monoclinic KZnSO4F (#15) by SevenNet-l3i5 (machine-learned potential) → wavenumber of the lowest-lying optical phonon at the Brillouin zone centre (negative if imaginary) -64.75 cm^-1
Gd6TeO12 (R-3) by DFT (r2SCAN) → wavenumber of the lowest-lying optical phonon at the Brillouin zone centre (negative if imaginary) 88.52 cm^-1
tetragonal tungsten oxytetrachloride (#79), +1% biaxial strain in the (001) plane by rVV10 → wavenumber of the lowest-lying optical phonon at the Brillouin zone centre (negative if imaginary) 77.75 cm^-1
rhombohedral Li3MoO3F3 (#146), at 6 GPa by r²SCAN+D3(BJ)-ATM → wavenumber of the lowest-lying optical phonon at the Brillouin zone centre (negative if imaginary) 188.9 cm^-1, mean high-frequency relative permittivity 2.975, polarization-averaged long-wavelength refractive index 1.725, signed birefringence (nε − nω) -0.147
tetragonal Ta5Pd2 (#139), +2.4% biaxial strain in the (001) plane by DFT (r2SCAN) → wavenumber of the lowest-lying optical phonon at the Brillouin zone centre (negative if imaginary) 62.35 cm^-1
stannite-type copper zinc germanium selenide by SOGGA → wavenumber of the lowest-lying optical phonon at the Brillouin zone centre (negative if imaginary) 57.74 cm^-1
trigonal Nb3Co2Cu (#164), +2% uniaxial strain along [11-20], other dimensions held by MACE-MPA-0 (machine-learned potential) → wavenumber of the lowest-lying optical phonon at the Brillouin zone centre (negative if imaginary) 74.46 cm^-1
Cs2MgH4 (I4/mmm) by DFT (r2SCAN) → wavenumber of the lowest-lying optical phonon at the Brillouin zone centre (negative if imaginary) 61.44 cm^-1, mean high-frequency relative permittivity 3.377, polarization-averaged long-wavelength refractive index 1.838, signed birefringence (nε − nω) -0.057
triclinic Mg2Pt3Pd8 (#2) by PET-MAD-S 1.6 (machine-learned potential) → wavenumber of the lowest-lying optical phonon at the Brillouin zone centre (negative if imaginary) 70.80 cm^-1
Ni2SiO4 (Fd-3m), +1.6% biaxial strain in the (110) plane, other dimensions held by DFT (PBEsol) → wavenumber of the lowest-lying optical phonon at the Brillouin zone centre (negative if imaginary) 151.1 cm^-1
monoclinic Zr3Rh6Fe2Co (#12) by PET-OMat-S (machine-learned potential) (remark: not the ground state) → wavenumber of the lowest-lying optical phonon at the Brillouin zone centre (negative if imaginary) 63.91 cm^-1
rhombohedral LaNaS2 (#160), on the lattice of LaInS2 by DFT (PBEsol) → wavenumber of the lowest-lying optical phonon at the Brillouin zone centre (negative if imaginary) 56.94 cm^-1
Sc4PdCu2Ga (R-3m) by PET-OMAD-S (machine-learned potential) → wavenumber of the lowest-lying optical phonon at the Brillouin zone centre (negative if imaginary) 71.60 cm^-1
cubic Mo2WAl (#225) by EAM (force field) → wavenumber of the lowest-lying optical phonon at the Brillouin zone centre (negative if imaginary) 161.7 cm^-1
orthorhombic YSc2GaN4 (#65), -1.6% biaxial strain in the (001) plane by DFT (PBEsol) → wavenumber of the lowest-lying optical phonon at the Brillouin zone centre (negative if imaginary) 99.23 cm^-1
tetradymite-type Bi2Se2Te, at 6 GPa by rev-vdW-DF2 → wavenumber of the lowest-lying optical phonon at the Brillouin zone centre (negative if imaginary) 54.48 cm^-1, κl,avg (300 K) 4.036 W m⁻¹ K⁻¹, κph(300 K) perpendicular to the c axis 3.912 W m⁻¹ K⁻¹, κL,c(300 K) 4.283 W m⁻¹ K⁻¹, average lattice thermal conductivity of the isotopically pure crystal at 300 K 4.074 W m⁻¹ K⁻¹; vs measured: Bi2Se2Te (R-3m): thermal conductivity 1.45 W/(m K) (n-type), thermal conductivity 1.45 W/(m K) (n-type, conductivity 8.3e4 S/m)
In4P3Sb (Pmm2) by DFT (r2SCAN) → wavenumber of the lowest-lying optical phonon at the Brillouin zone centre (negative if imaginary) 45.14 cm^-1
tetragonal Cd5S4Te (#82) by PET-OMat-S+D3(BJ) (machine-learned potential) → wavenumber of the lowest-lying optical phonon at the Brillouin zone centre (negative if imaginary) 45.01 cm^-1, κl,avg (300 K) 4.466 W m⁻¹ K⁻¹, κph(300 K) perpendicular to the c axis 4.617 W m⁻¹ K⁻¹, κL,c(300 K) 4.163 W m⁻¹ K⁻¹, average lattice thermal conductivity of the isotopically pure crystal at 300 K 4.540 W m⁻¹ K⁻¹
rhombohedral LaZnSbN (#160) by DFT (PBEsol) → wavenumber of the lowest-lying optical phonon at the Brillouin zone centre (negative if imaginary) 77.36 cm^-1
tetragonal ScZnIn2 (#123) by optB86b-vdW → wavenumber of the lowest-lying optical phonon at the Brillouin zone centre (negative if imaginary) 85.46 cm^-1
cubic ScPdCuSn (#216) by DFT-LDA → wavenumber of the lowest-lying optical phonon at the Brillouin zone centre (negative if imaginary) 109.6 cm^-1
orthorhombic HfTeH2 (#31) by hybrid DFT (HSE06) → wavenumber of the lowest-lying optical phonon at the Brillouin zone centre (negative if imaginary) 59.57 cm^-1
rhombohedral Li2SnGeBr6 (#146) by MACE-MPA-0+D3(BJ) (machine-learned potential) → wavenumber of the lowest-lying optical phonon at the Brillouin zone centre (negative if imaginary) 48.17 cm^-1
rhombohedral Al4N3As (#166) by DFT (r2SCAN) → wavenumber of the lowest-lying optical phonon at the Brillouin zone centre (negative if imaginary) -148.0 cm^-1